DFT results

When BeH2 (beryllium hydride) in P4_2/mnm is calculated with r2SCAN, harmonic, at constant volume, the isochoric heat capacity at 298 K from r2SCAN harmonic lattice dynamics is 27.3 J/(mol K).
We ran r2SCAN, harmonic, at constant volume on HfMgLi2O4 in P-4m2 and found that its isochoric heat capacity at 298 K from r2SCAN harmonic lattice dynamics is 152.0 J/(mol K).
When Co3MnGe2 in P-3m1 is calculated with r2SCAN, harmonic, at constant volume, the isochoric heat capacity at 298 K from r2SCAN harmonic lattice dynamics is 137.4 J/(mol K).
When ordered GaAs0.75P0.25 in P-43m is calculated with r2SCAN+rVV10, harmonic, at constant volume, the isochoric heat capacity at 298 K from r2SCAN harmonic lattice dynamics is 45.6 J/(mol K).
When AlBa3N3 in P6_3/m is calculated with r2SCAN, harmonic, at constant volume, the isochoric heat capacity at 298 K from r2SCAN harmonic lattice dynamics is 148.4 J/(mol K).
We ran r2SCAN+rVV10, harmonic, at constant volume on CuGdLiTe4 in Pmm2 and found that its isochoric heat capacity at 298 K from r2SCAN harmonic lattice dynamics is 166.6 J/(mol K).
When InFe3Ge2 in P6/mmm is calculated with r2SCAN, harmonic, at constant volume, the isochoric heat capacity at 298 K from r2SCAN harmonic lattice dynamics is 139.2 J/(mol K).
We ran r2SCAN, harmonic, at constant volume on Mg2Ge3O8 in C2/m and found that its isochoric heat capacity at 298 K from r2SCAN harmonic lattice dynamics is 228 J/(mol K).
When Ir8Ta5Ti3Li3Si8 in Amm2 is calculated with r2SCAN, harmonic, at constant volume, the isochoric heat capacity at 298 K from r2SCAN harmonic lattice dynamics is 591 J/(mol K).
When SnSc2 in P6_3/mmc is calculated with r2SCAN, harmonic, at constant volume, the isochoric heat capacity at 298 K from r2SCAN harmonic lattice dynamics is 70.8 J/(mol K).
When PaTlO3 in Pm-3m is calculated with r2SCAN, harmonic, at constant volume, the isochoric heat capacity at 298 K from r2SCAN harmonic lattice dynamics is 110.5 J/(mol K).
When Be4PtRh in F222 is calculated with r2SCAN, harmonic, at constant volume, the isochoric heat capacity at 298 K from r2SCAN harmonic lattice dynamics is 117.6 J/(mol K).
When Ti5Si2N3 in R-3m (element: Si) is calculated with r2SCAN, harmonic, at constant volume, the isochoric heat capacity at 298 K from r2SCAN harmonic lattice dynamics is 193 J/(mol K).
We ran r2SCAN, harmonic, at constant volume on ScZnCuTe3 in C2/m (element: Cu) and found that its isochoric heat capacity at 298 K from r2SCAN harmonic lattice dynamics is 144.6 J/(mol K).
When WV8Ge in P2/m is calculated with r2SCAN, harmonic, at constant volume, the isochoric heat capacity at 298 K from r2SCAN harmonic lattice dynamics is 228 J/(mol K).
We ran r2SCAN, harmonic, at constant volume on GaCd2Pd in P6_3/mmc and found that its isochoric heat capacity at 298 K from r2SCAN harmonic lattice dynamics is 96.8 J/(mol K).